{"formula": "IrSrBa₂", "sg": "Immm, no. 71", "xc": "r²SCAN+rVV10", "net magnetic moment [μB per formula unit]": 0.00}